First-principles data

compound	symmetry	method	conventional cell volume (4 atoms) [Å³]
orthorhombic Zr3Ta	Pmm2	SOGGA	83.43